Computed values

1. anti-CdCl2-type cesium oxide, holes: r²SCAN + SOC Seebeck coefficient at 300 K (doping 1e+18 per cm³) 714 μV/K, Seebeck coefficient at 300 K (doping 1e+19 per cm³) 516 μV/K, Seebeck coefficient at 300 K (doping 1e+20 per cm³) 322 μV/K, Seebeck coefficient at 300 K (doping 1e+21 per cm³) 152 μV/K